First-principles data

## Th<sub>3</sub>N<sub>4</sub>(0001)/hexagonal ZnS(0001)A [4H polytype]
r2SCAN+rVV10 results
work of separation: 1.27 J/m²
shortest interatomic distance across the interface: 2.03 Å
potential step due to the interface dipole: -1.54 eV

## calcite-type ScBO<sub>3</sub>, fluorine dopant on an oxygen site (F<sub>O</sub>)
r2SCAN with HSE06 band edges results
trap level E<sub>t</sub> − E<sub>v</sub> (0/+): 5.32 eV
trap depth E<sub>c</sub> − E<sub>t</sub> (0/+): 0.98 eV

## Ru<sub>2</sub>Ba<sub>3</sub>LiO<sub>9</sub> (Cmcm)
r2SCAN results
⟨V<sub>Bader</sub>⟩(Li): 3.0 Å³
⟨V<sub>Bader</sub>⟩(Ba): 22.1 Å³
⟨V<sub>Bader</sub>⟩(Ru): 9.4 Å³
⟨V<sub>Bader</sub>⟩(O): 13.0 Å³

## LiNaTe (Pnma)
r2SCAN+rVV10 results
stiffness coefficient c<sub>44</sub>: 21.1 GPa
stiffness coefficient c<sub>55</sub>: 17.7 GPa
stiffness coefficient c<sub>66</sub>: 15.9 GPa

## ZrTi2Pt3GeSi2 (Cm)
HSE06 results
average volume per atom: 18 A^3/atom

## Al<sub>2</sub>Fe<sub>3</sub>Si<sub>4</sub> (Cmcm), Al 2p XPS peak, reference: aluminium, in space group 225
r2SCAN results
binding energy relative to the Fermi level: 72.69 eV
core-level ΔE<sub>b</sub>: -0.01 eV
initial-state contribution to the core-level shift: -0.44 eV
screening contribution to the core-level shift: 0.43 eV

## V6(P3O10)(P2O7)2 (P21/m)
r2SCAN+U results
V-3d N(E<sub>F</sub>) per eV per V atom: 1.29
P-3p N(E<sub>F</sub>) per eV per P atom: 0.010
O-2p N(E<sub>F</sub>) per eV per O atom: 0.044

## Al<sub>2</sub>Y<sub>4</sub>P (C2/m)
r2SCAN results
logarithmic derivative of the magnetic moment with respect to volume: 0.04
B: 62.3 GPa